Q: What does r2SCAN give for PtCoNiCu3 in Cm?
A: The mean separation ⟨d⟩ between nickel and its 12 closest neighbors is 2.559 angstrom and the mean separation ⟨d⟩ between cobalt and its 12 closest neighbors is 2.562 angstrom.